Simulation summary

r2SCAN gives SrTaF7 (P21/m) a bulk modulus B_0 of 59 GPa.

r2SCAN predicts that La2Ge3Si (Imm2) has a computed band gap of 0.00 eV.

r²SCAN+rVV10 gives YGa2(0001)/PbS(111) a shortest nearest-neighbor distance across the interface of 2.62 angstrom.

r²SCAN+D3(BJ) predicts that BaSrZn2O2S2 (P3m1) has a computed band gap of 3.06 eV.

r2SCAN predicts that Fe5CoRh2 (I4/mmm) has a wavelength of the dip in R(λ) of 660 nm and a reflectance at the local minimum of the reflection spectrum of 53 %.

r²SCAN with HSE06 band edges predicts that a vacant sulfur site in spinel AgIn5S8 (16e Wyckoff site, (x, y, z) = (0.87, 0.87, 0.87)) (remark: further charges may be stable) has a trap level E_t − E_v (2+/1+) of 0.90 eV, a trap depth E_c − E_t (2+/1+) of 0.05 eV, a trap level E_t − E_v (1+/0) of 0.94 eV and a trap depth E_c − E_t (1+/0) of 0.01 eV.

HSE06 gives Mg3SnSe2Te2 (R3m) a computed band gap of 0.75 eV.

r2SCAN gives calcium lanthanum sulfide (I-42d) a Ca phonon band center of 157 cm^-1, a La phonon band center of 111 cm^-1 and a S phonon band center of 210 cm^-1.

r2SCAN gives Ca2LaPt (Pnma) an EFG tensor eigenvalue V_zz for Ca of 1.51 ×10²¹ V/m², a Ca quadrupolar asymmetry parameter η_Q of 0.82, an absolute value of the nuclear quadrupole coupling constant of calcium of 1.49 MHz, a highest Ca NQR frequency of 0.297 MHz and a La quadrupolar asymmetry parameter η_Q of 0.67.

r2SCAN predicts that Dy4PdGa12 (Im-3m) has a cell volume per atom of 18.4 Å3/atom.

r2SCAN predicts that Sr2Ni16Al (R3m) has a saturation magnetisation μ_0M_s of 0.37 T and a spin polarisation P(E_F) of -68 %.

HSE06 predicts that CASN (Cc) has a cell volume per atom of 11.6 Å3/atom.

r²SCAN and r²SCAN+rVV10 predicts that KSnSb (P63mc) has a static relative permittivity of 11.9.

r2SCAN gives delta′-NbN (P63/mmc) a Bader partial charge averaged over Nb sites of 1.66 e and a Bader partial charge averaged over N sites of -1.66 e.

rev-vdW-DF2 predicts that cadmium telluride (P-3m1) has a nearest-neighbor distance averaged over all atoms of 2.853 angstrom, a unit-cell edge length a of 4.627 angstrom and a ⟨d_NN⟩ (Cd site, 7-fold coordination) of 3.097 angstrom.

r²SCAN+U gives TlCo3O6 (C2/m) an EFG tensor eigenvalue V_zz for Tl of -22.7 ×10²¹ V/m² and a Tl quadrupolar asymmetry parameter η_Q of 0.36.

r2SCAN gives Ba2GaAl3 (Pmm2) an elastic tensor component C11 of 88.3 GPa, an elastic tensor component C12 of 16.6 GPa, an elastic tensor component C13 of 26.5 GPa, an elastic tensor component C22 of 60.4 GPa, an elastic tensor component C23 of 16.0 GPa and an elastic tensor component C33 of 90.5 GPa.

r2SCAN gives a (001)-oriented La3Ni2Ge4 surface (C2/m) (terminated by Ge over La) a work function φ of 3.50 eV.

r²SCAN+rVV10 gives CuPd(110) on MgF2(101) (rutile structure) (remark: this method failed a lab check: a work of adhesion's change between two substrates) an ideal work of separation of 0.56 J m-2, a work of adhesion (capped at twice the metal surface energy) of 0.56 J m-2 and a contact angle of 136 deg.

LDA predicts that CoCrF6 (R-3) has a DOS within ~0.2 eV of E_F of 0.797 states/eV per atom, a near-E_F spin polarization of -100 % and a largest atomic spin magnetic moment of 2.808 μ_B.

PET-OMat-S (machine-learned potential) gives Hf2NbC3 (P-3m1) a cell volume per atom of 12.1 Å3/atom.

r2SCAN predicts that a (021)-oriented beta-pentalithium aluminate surface has a surface energy of 1.11 J m-2.

HSE06 gives RaAg2SiS4 (I222) (+2.4% shear strain between [010] and [001]) a computed lowest direct bandgap of 2.733 eV, a m_h* (harmonic average over directions) of 0.512 m_0, a strain energy per atom of 0.424 meV per atom and a τ of 0.450 GPa.

r2SCAN gives a disordered solid solution of GdGa0.875Sc0.125O3 (Pnma) a cell volume per atom of 11.4 Å3/atom.